## MnAg3Au12 [P4/mmm, no. 123]
r2SCAN results
electrons per atom (filled shells, Mn 3d): 5.4
band centre from the Fermi level (filled shells, Mn 3d): -3.73 eV
electrons per atom (filled shells, Ag 4d): 9.9
band centre from the Fermi level (filled shells, Ag 4d): -4.57 eV
electrons per atom (filled shells, Au 5d): 9.8
band centre from the Fermi level (filled shells, Au 5d): -4.44 eV

## Mo4Rh3Ir2 [C2/m, no. 12]
r2SCAN results
electrons per atom (filled shells, Mo 4d): 5.1
band centre from the Fermi level (filled shells, Mo 4d): -2.97 eV
electrons per atom (filled shells, Rh 4d): 8.2
band centre from the Fermi level (filled shells, Rh 4d): -3.21 eV
electrons per atom (filled shells, Ir 5d): 7.8
band centre from the Fermi level (filled shells, Ir 5d): -3.61 eV

## PuO(CO3) [P63/mmc, no. 194]
r²SCAN+U results
electrons per atom (filled shells, Pu 6d): 1.3
band centre from the valence band top (filled shells, Pu 6d): -3.99 eV
electrons per atom (filled shells, Pu 5f): 4.8
band centre from the valence band top (filled shells, Pu 5f): -1.37 eV
electrons per atom (filled shells, C 2p): 1.4
band centre from the valence band top (filled shells, C 2p): -6.86 eV

## Mn2NiSn3 [Cmmm, no. 65]
r2SCAN results
electrons per atom (filled shells, Sn 5p): 2.9
band centre from the Fermi level (filled shells, Sn 5p): -3.38 eV

## Sr3Ce2ThAs6 [C2/m, no. 12]
r²SCAN+rVV10 results
electrons per atom (filled shells, Ce 5d): 2.2
electrons per atom (filled shells, Ce 4f): 1.0
band centre from the valence band top (filled shells, Ce 4f): -0.50 eV
electrons per atom (filled shells, Th 6d): 2.5
electrons per atom (filled shells, Th 5f): 0.5
band centre from the valence band top (filled shells, Th 5f): -0.76 eV

## HfTeS [P3m1, no. 156]
r²SCAN+rVV10 results
electrons per atom (filled shells, Hf 5d): 2.7
electrons per atom (filled shells, Te 5s): 1.8
band centre from the Fermi level (filled shells, Te 5s): -11.35 eV
electrons per atom (filled shells, Te 5p): 4.3
band centre from the Fermi level (filled shells, Te 5p): -2.82 eV
electrons per atom (filled shells, S 3p): 4.6

## Mg2Zr2Pt3 [R3m, no. 160]
r2SCAN results
electrons per atom (filled shells, Zr 4d): 3.1
band centre from the Fermi level (filled shells, Zr 4d): -2.90 eV
electrons per atom (filled shells, Pt 5d): 9.0
band centre from the Fermi level (filled shells, Pt 5d): -4.11 eV

## Zr2MoIn [P4/mmm, no. 123]
r2SCAN results
electrons per atom (filled shells, In 5p): 2.4
band centre from the Fermi level (filled shells, In 5p): -2.35 eV

## Ba3Au4Zn7 [C2/m, no. 12]
r2SCAN results
electrons per atom (filled shells, Ba 5p): 6.0
band centre from the Fermi level (filled shells, Ba 5p): -13.74 eV
electrons per atom (filled shells, Au 5d): 9.8
band centre from the Fermi level (filled shells, Au 5d): -4.73 eV
electrons per atom (filled shells, Zn 3d): 10
band centre from the Fermi level (filled shells, Zn 3d): -7.46 eV

## Pd3CuAg [P-1, no. 2]
r2SCAN results
electrons per atom (filled shells, Pd 4d): 9.4
band centre from the Fermi level (filled shells, Pd 4d): -2.26 eV
electrons per atom (filled shells, Cu 3d): 9.8
band centre from the Fermi level (filled shells, Cu 3d): -1.90 eV
electrons per atom (filled shells, Ag 4d): 9.8
band centre from the Fermi level (filled shells, Ag 4d): -4.28 eV

## costibite (cobalt sulfoantimonide)
r2SCAN results
electrons per atom (filled shells, S 3p): 4.6
band centre from the Fermi level (filled shells, S 3p): -4.69 eV

## SrMgInGe2 [I-4m2, no. 119]
r2SCAN results
electrons per atom (filled shells, Ge 4p): 3.4
band centre from the Fermi level (filled shells, Ge 4p): -2.75 eV

## Li3Y2PuTe6 [C2/m, no. 12]
r²SCAN+rVV10 results
electrons per atom (filled shells, Y 4d): 1.8
electrons per atom (filled shells, Pu 6d): 2.2
electrons per atom (filled shells, Pu 5f): 5.4
band centre from the valence band top (filled shells, Pu 5f): -0.70 eV
electrons per atom (filled shells, Te 5s): 1.7
band centre from the valence band top (filled shells, Te 5s): -10.53 eV

## Ca2Pt4GaSi3 [P-4m2, no. 115]
r2SCAN results
electrons per atom (filled shells, Si 3p): 3.0
band centre from the Fermi level (filled shells, Si 3p): -4.06 eV

## Sr2Ir3ZnSn4 [P-4m2]
r2SCAN results
electrons per atom (filled shells, Ir 5d): 8.4
band centre from the Fermi level (filled shells, Ir 5d): -2.37 eV
electrons per atom (filled shells, Zn 3d): 10
band centre from the Fermi level (filled shells, Zn 3d): -7.68 eV
electrons per atom (filled shells, Sn 5s): 1.5
band centre from the Fermi level (filled shells, Sn 5s): -7.88 eV

## UMn2Si2 [I4/mmm, no. 139]
r2SCAN results
electrons per atom (filled shells, U 6d): 3.0
band centre from the Fermi level (filled shells, U 6d): -2.96 eV
electrons per atom (filled shells, U 5f): 2.9
band centre from the Fermi level (filled shells, U 5f): -0.55 eV
electrons per atom (filled shells, Mn 3d): 5.7
band centre from the Fermi level (filled shells, Mn 3d): -2.59 eV

## KUWO6 [Imma, no. 74]
r²SCAN+U results
electrons per atom (filled shells, W 5d): 2.9
band centre from the valence band top (filled shells, W 5d): -5.12 eV
electrons per atom (filled shells, O 2p): 4.7
band centre from the valence band top (filled shells, O 2p): -3.11 eV

## V3W6Cr2 [C2/m, no. 12]
r2SCAN results
electrons per atom (filled shells, V 3d): 3.9
band centre from the Fermi level (filled shells, V 3d): -1.63 eV
electrons per atom (filled shells, W 5d): 5.0
band centre from the Fermi level (filled shells, W 5d): -2.68 eV
electrons per atom (filled shells, Cr 3d): 5.1
band centre from the Fermi level (filled shells, Cr 3d): -1.97 eV

## Y3MgAu2 [P4/mmm, no. 123]
r2SCAN results
electrons per atom (filled shells, Y 4d): 2.2
band centre from the Fermi level (filled shells, Y 4d): -2.06 eV
electrons per atom (filled shells, Au 5d): 9.6
band centre from the Fermi level (filled shells, Au 5d): -5.05 eV

## KNaSnF6 [Pna21, no. 33]
r2SCAN results
electrons per atom (filled shells, K 3p): 6.0
band centre from the valence band top (filled shells, K 3p): -8.68 eV
electrons per atom (filled shells, Sn 5s): 0.5
band centre from the valence band top (filled shells, Sn 5s): -4.75 eV
electrons per atom (filled shells, Sn 5p): 0.7
band centre from the valence band top (filled shells, Sn 5p): -2.50 eV

## Sc2MoO6 [P42/mnm, no. 136]
r2SCAN results
electrons per atom (filled shells, Sc 3d): 1.1
band centre from the valence band top (filled shells, Sc 3d): -3.06 eV
electrons per atom (filled shells, Mo 4d): 3.3
band centre from the valence band top (filled shells, Mo 4d): -4.67 eV
electrons per atom (filled shells, O 2p): 4.9
band centre from the valence band top (filled shells, O 2p): -2.56 eV

## LiTl4Pa3Se8 [R-3m]
r²SCAN+rVV10 results
electrons per atom (filled shells, Se 4p): 4.4
band centre from the Fermi level (filled shells, Se 4p): -3.47 eV

## MnTa4C2S4 [P2/m, no. 10]
r2SCAN results
electrons per atom (filled shells, Mn 3d): 5.4
band centre from the Fermi level (filled shells, Mn 3d): -4.03 eV
electrons per atom (filled shells, Ta 5d): 3.8
electrons per atom (filled shells, C 2p): 3.4
band centre from the Fermi level (filled shells, C 2p): -5.31 eV
electrons per atom (filled shells, S 3p): 4.7

## NaCd2InTe4 [I-42m, no. 121]
r²SCAN+rVV10 results
electrons per atom (filled shells, Cd 4d): 10
band centre from the valence band top (filled shells, Cd 4d): -8.16 eV
electrons per atom (filled shells, In 5s): 1.1
band centre from the valence band top (filled shells, In 5s): -5.83 eV
electrons per atom (filled shells, In 5p): 1.7
electrons per atom (filled shells, Te 5s): 1.8

## C6H10S2 [P21/c, no. 14]
r²SCAN+rVV10 results
electrons per atom (filled shells, C 2p): 3.2
band centre from the valence band top (filled shells, C 2p): -4.84 eV
electrons per atom (filled shells, H 1s): 0.7
band centre from the valence band top (filled shells, H 1s): -5.61 eV
electrons per atom (filled shells, S 3p): 4.2
band centre from the valence band top (filled shells, S 3p): -2.65 eV

## K2AgLaCl6 [P21/c, no. 14]
r²SCAN+rVV10 results
electrons per atom (filled shells, K 3p): 6.0
band centre from the valence band top (filled shells, K 3p): -12.23 eV
electrons per atom (filled shells, Ag 4d): 9.9
band centre from the valence band top (filled shells, Ag 4d): -1.41 eV
electrons per atom (filled shells, La 5d): 1.6
electrons per atom (filled shells, La 4f): 0.2

## YPd3Sb2 [C2/m]
r2SCAN results
electrons per atom (filled shells, Y 4d): 2.0
band centre from the Fermi level (filled shells, Y 4d): -2.62 eV
electrons per atom (filled shells, Pd 4d): 9.4
band centre from the Fermi level (filled shells, Pd 4d): -3.38 eV
electrons per atom (filled shells, Sb 5s): 1.5
band centre from the Fermi level (filled shells, Sb 5s): -10.37 eV

## Na5YbNbP4 [Cc, no. 9]
r2SCAN results
electrons per atom (filled shells, Yb 5d): 1.7
electrons per atom (filled shells, Yb 4f): 13.8
band centre from the valence band top (filled shells, Yb 4f): -0.08 eV
electrons per atom (filled shells, Nb 4d): 4.2
electrons per atom (filled shells, P 3p): 4.2
band centre from the valence band top (filled shells, P 3p): -2.67 eV

## La4Rh2Pd5 [P2/m, no. 10]
r2SCAN results
electrons per atom (filled shells, La 5d): 2.0
band centre from the Fermi level (filled shells, La 5d): -2.61 eV
electrons per atom (filled shells, La 4f): 0.2
band centre from the Fermi level (filled shells, La 4f): -2.18 eV
electrons per atom (filled shells, Rh 4d): 8.4
band centre from the Fermi level (filled shells, Rh 4d): -2.19 eV

## SrGa4Se7 [Pmn21]
r²SCAN+rVV10 results
electrons per atom (filled shells, Ga 4s): 1.0
band centre from the valence band top (filled shells, Ga 4s): -6.99 eV
electrons per atom (filled shells, Ga 4p): 1.7
electrons per atom (filled shells, Se 4p): 4.6
band centre from the valence band top (filled shells, Se 4p): -2.15 eV

## La3CoBi [Pnma]
r²SCAN+rVV10 results
electrons per atom (filled shells, La 5d): 2.2
band centre from the Fermi level (filled shells, La 5d): -1.70 eV
electrons per atom (filled shells, La 4f): 0.2
band centre from the Fermi level (filled shells, La 4f): -1.47 eV
electrons per atom (filled shells, Co 3d): 7.9
band centre from the Fermi level (filled shells, Co 3d): -1.73 eV

## MgIrPt2 [Cmmm, no. 65]
r2SCAN results
electrons per atom (filled shells, Ir 5d): 8.0
band centre from the Fermi level (filled shells, Ir 5d): -3.06 eV
electrons per atom (filled shells, Pt 5d): 9.1
band centre from the Fermi level (filled shells, Pt 5d): -3.76 eV